crystal & symmetry & method & remark & net magnetic moment per f.u. [μ_B] \\
\hline
La2Sn2O7 & P-1 & r2SCAN & - & 0.00 \\
MoY$_{3}$N$_{5}$ & Pnma, orthorhombic & r2SCAN & - & 0.00 \\
K2NiAs2 & Cmcm & PBE & - & 0.00 \\
PtBr$_{2}$ & C2/c, monoclinic & r2SCAN+rVV10 & - & 0.00 \\
CrB-type SrSi & - & optB86b-vdW & - & 0.00 \\
MnP-type IrSi & Pnma & r2SCAN+rVV10 & - & 0.00 \\
CrNa$_{6}$P$_{4}$ & P6$_{3}$mc, hexagonal & PBE & - & 0.00 \\
OsHf$_{2}$Si & Fm$\bar{3}$m, cubic & r2SCAN & - & 0.00 \\
Ga$_{3}$InSb$_{4}$ & I$\bar{4}$2m, tetragonal & r2SCAN+rVV10 & - & 0.00 \\
WCo$_{3}$N$_{5}$ & P31m, trigonal & r2SCAN & - & 0.00 \\
BPH$_{2}$F$_{6}$ & P1, triclinic & r2SCAN+D4 & - & 0.00 \\
AgCo$_{2}$MnN & P4/mmm, tetragonal & HSE06 & another spin order may be lower & 7.40 \\
Al$_{2}$CoFe & P4/mmm, tetragonal & SCAN+rVV10 & doubtful & 1.30 \\
Sr$_{5}$Sb$_{2}$O$_{2}$ & Ima2, orthorhombic & r2SCAN+rVV10 & - & 0.00 \\
Y10OsAl3 & P63/mmc & r2SCAN & - & 0.00 \\
Gd2Cu2In & P4/mbm & HSE12s & - & 15.47 \\
Pt$_{2}$GdSi$_{2}$ & P4/nmm, tetragonal & r2SCAN+rVV10 & the magnetic order is undecided & 0.00 \\
RuZn$_{2}$La$_{3}$Sr$_{3}$O$_{12}$ & Cm, monoclinic & r2SCAN & - & 0.00 \\
Na$_{2}$Ni$_{2}$S$_{3}$O$_{12}$ & C2/c, monoclinic & r2SCAN+U & - & 0.00 \\
GaBaKC$_{6}$ & P$\bar{3}$m1, trigonal & r2SCAN+rVV10 & - & 0.00 \\
PuMn$_{2}$Na$_{3}$Se$_{6}$ & C2/m, monoclinic & r2SCAN & - & 13.00 \\
Ruddlesden-Popper TiYNaO$_{4}$ & Pbcm, orthorhombic & r2SCAN & - & 0.00 \\
CdMg$_{5}$S$_{6}$ & R3, rhombohedral & r2SCANh & - & 0.00 \\
Al$_{3}$Fe$_{8}$ & R$\bar{3}$m, rhombohedral & r2SCAN & - & 19.52 \\
RuCoBaAs$_{2}$ & I$\bar{4}$m2, tetragonal & r2SCAN+rVV10 & - & 0.00 \\
Cs2TlF3 & P-3m1 & HSE06 & - & 0.00 \\
ZnNd & Cmcm, orthorhombic & r2SCAN & 4f moments left out & 0.00 \\
Al$_{14}$AuPt$_{3}$Ti$_{2}$ & I4mm, tetragonal & r2SCAN & - & 0.00 \\
GeSi$_{2}$O$_{2}$ & P2, monoclinic & r2SCAN & - & 0.00 \\
Ni$_{3}$Fe & R$\bar{3}$m, rhombohedral & r2SCAN & - & 5.25 \\
anti-K2NiF4-type Ba$_{4}$Sb$_{2}$O & - & r2SCAN & - & 0.00 \\
Ni$_{7}$Co$_{2}$Fe$_{2}$Cu & P$\bar{4}$m2, tetragonal & PW91 & another spin order may be lower & 12.36 \\